Formula  Symmetry  Theory  Remark  Total magnetic moment [μB/formula unit]
Nowotny–Juza LiZnN  -  r²SCAN  -  0.00
VMoCoAgZnSi  P1  r²SCAN  the magnetic order is undecided  0.01
NaTl3  P6/mmm  r²SCAN  -  0.00
MgCdZn2Se4  R3m  r2SCAN+rVV10  -  0.00
rhombohedral LaGaO3  -  PBE  -  0.00
WTeO5  Cc  r2SCAN+rVV10  -  0.00
RePt2  P63/mmc  r²SCAN  -  0.00
Fe3As  Pm-3n  optB88-vdW  -  6.92
Rb2LuInBr6  P1  r2SCAN+rVV10  -  0.00
Fe4Co8SiGe3  Pm-3m  PBEsol  -  21.03
CoInAlSe4  I-4  PBEsol+SOC  another spin order may be lower  2.99
PdNi  R-3m  PBEsol  -  1.08
SrAl4O7  C2/c  r2SCAN+rVV10  -  0.00
HfOH2  Pmmn  r²SCAN  -  0.00
Zr2Mn2C3  C2/m  r²SCAN  -  0.00
KMn2FeS4  C2/m  r²SCAN  -  0.00
Ba2ThAs2Se  R-3m  r2SCAN+rVV10  -  0.00
NaSn6Ge24MoTe32  P1  r2SCAN+rVV10  the magnetic order is undecided  3.00
Ni27Os2O30  P-1  r2SCAN+U  -  2.00
Rb3PaPu3S8  R-3m  r2SCAN+rVV10  -  16.00
SnGeCl2F2  P21  r2SCAN+rVV10  -  0.00
Ti2Nb5  C2/m  r²SCAN  -  0.00
Ni5O8  C2/m  PBEsol  not the ground state  2.69
Hf3Ga2B4  P-3m1  revTPSS  -  0.00